DFT results

Q: What does DFT-r2SCAN give for MgZr63 (space group Im-3m)?
A: The cell volume V (Z = 2) is 2958 Å³.

Q: What does DFT-r2SCAN give for KCo3CrO8 (potassium cobalt chromium oxide) (space group Cm, no. 8)?
A: The cell volume V is 257.9 Å³ and the number of atoms in the cell is 26.

Task: estimate the DFT-HSE06 result for LiBeAs (lithium beryllium arsenide) (space group P6_3mc, no. 186).
Answer: cell volume V (Z = 2) 79.46 Å³

Task: estimate the MACE-MPA-0 (machine-learned potential) result for C15 YAl2.
Answer: cell volume V (24 atoms) 488.9 Å³

Q: What does DFT-r2SCAN give for ZrSe2 (zirconium selenide) (space group Pca2_1, no. 29)?
A: The cell volume V (Z = 4) is 280.4 Å³.

Q: What does DFT-r2SCAN give for Mg3BN3 (space group P4/mmm, no. 123)?
A: The cell volume V is 74.30 Å³ and the number of atoms in the cell is 7.

Q: What does DFT-r2SCAN give for La2Cu2Se3S (space group P2_1, no. 4)?
A: The cell volume V (16 atoms) is 361.6 Å³ and the volume per atom is 22.60 Å³.

Q: What does rev-vdW-DF2 give for ZnSnS2 (zinc tin sulfide) (space group P4mm, no. 99)?
A: The cell volume V is 89.90 Å³ and the number of formula units Z is 1.

Q: What does DFT-HSE06 give for RbNaAg2Se2Te4 (space group C2, no. 5)?
A: The cell volume V is 660.1 Å³ and the number of formula units Z is 2.

Q: What does MACE-MPA-0 (machine-learned potential) give for Ta2VRu3 (space group P63/mmc)?
A: The cell volume V is 182.7 Å³ and the number of atoms in the cell is 12.

Task: estimate the r2SCAN+rVV10 result for Cs2Ga2As2O (space group C2/m, no. 12).
Answer: cell volume V (Z = 2) 363.6 Å³

Task: estimate the r2SCAN+rVV10 result for Bi-II.
Answer: cell volume V 132.6 Å³ and number of atoms in the cell 4